First-principles data

BaAgP (P-6m2) | r2SCAN | lowest optical phonon at the zone centre (negative if imaginary) 94.96 cm⁻¹ | mean linear thermal expansion coefficient at 300 K 15.12 10⁻⁶/K | thermal expansion coefficient across the c axis at 300 K 13.43 10⁻⁶/K | thermal expansion coefficient along the c axis at 300 K 18.49 10⁻⁶/K | mean Grüneisen parameter at 300 K 1.648 | heat capacity at constant pressure at 300 K 73.44 J/(mol K)